First-principles data

Formula; Space group; Case; Theory; Remark; Result
monoclinic Zr4O6(OH)4·H2O; Cc, no. 9; -; HSE; -; computed band gap 5.35 eV
tetragonal SrIr2Zn2; I4/mmm, no. 139; -; r²SCAN; -; "plasma frequency 2.16 eV; √⟨v_F²⟩ 3.94 ×10⁵ m/s; λ × ρ_0 44.6 ×10⁻¹⁶ Ω m²; minimum unscreened plasma frequency 1.68 eV; maximum plasma frequency 2.90 eV; resistivity–mean free path product along the best axis 26.1 ×10⁻¹⁶ Ω m²"
cristobalite-type germanium(IV) oxide; P4_12_12, no. 92; free holes; HSE06 + SOC; -; "peak relaxation-time-normalized power factor at room temperature 7.4 ×10¹⁰ W/(m K² s); peak relaxation-time-normalized power factor at 600 K 17 ×10¹⁰ W/(m K² s); peak relaxation-time-normalized power factor at 900 K 20 ×10¹⁰ W/(m K² s)"
rhombohedral CaAuAl4Ge2; R-3m, no. 166; neutral germanium-site vacancy, 32-atom supercell, elemental reference states; GGA-PBEsol; -; E_f 1.97 eV
orthorhombic NdCrS3; Pnma, no. 62; -; r²SCAN; -; "shear modulus G 55 GPa; Young's modulus E 139 GPa"
Tl2HfI4Br2; C2/m; -; r2SCAN+rVV10; -; "average partial charge on thallium by Bader partitioning 0.70 e; average partial charge on hafnium by Bader partitioning 2.17 e; average partial charge on iodine by Bader partitioning -0.57 e; average partial charge on bromine by Bader partitioning -0.65 e"
orthorhombic Rb2AgAlSb2; Ibam, no. 72; -; r2SCAN+rVV10; -; "NN Al–Sb separation 2.74 Å; NN Ag–Sb separation 2.96 Å; NN Rb–Sb separation 3.60 Å"
trigonal Li4TlInBi2; P-3m1, no. 164; -; r2SCAN+rVV10; -; total magnetic moment per atom 0.00 μB/atom
trigonal TiAl2Si2; P-3m1, no. 164; -; GGA-PBEsol; -; bulk modulus B 99 GPa
Th2NAsO; P3m1; neutral N vacancy, 30-atom cell, from the pure elements; HSE; doubtful: it includes the strain energy of another functional's geometry; E_f 3.73 eV
CsZnNpSe3; Cmcm; -; r2SCAN+rVV10; -; "magnitude of the Np spin magnetic moment with spin-orbit coupling 3.60 μ_B; total spin moment M_spin with spin–orbit coupling (SOC) 3.88 μB per formula unit"
monoclinic Zr4Zn2S; C2/m, no. 12; -; r²SCAN; -; "reflectivity (450 nm) 48 %; reflectivity (550 nm) 48 %; reflectivity (633 nm) 51 %; reflectivity (650 nm) 52 %"
orthorhombic CoNi6Pt5; Immm, no. 71; -; r²SCAN; -; "principal component of the electric field gradient at the cobalt site -2.54 ×10²¹ V/m²; Co quadrupolar coupling constant C_Q (absolute value) 25.8 MHz"
tetragonal CaRuBi; P4/nmm, no. 129; -; r²SCAN; -; "ρ 8.01 g/cm^3; energy above the convex hull of competing phases 296 meV atom⁻¹; cohesion energy 3.88 eV atom⁻¹; electronic density of states at the Fermi level N(E_F) 0.83 per eV per atom"
orthorhombic ZrMnAl; Imma, no. 74; -; r²SCAN; -; "reflectivity (450 nm) 47 %; reflectivity (550 nm) 49 %; reflectivity (633 nm) 54 %; reflectivity (650 nm) 55 %"
CuGaTeSe; I212121; holes; HSE06 + SOC; -; "peak relaxation-time-normalized power factor at room temperature 6.0 ×10¹⁰ W/(m K² s); peak relaxation-time-normalized power factor at 600 K 23 ×10¹⁰ W/(m K² s); peak relaxation-time-normalized power factor at 900 K 47 ×10¹⁰ W/(m K² s)"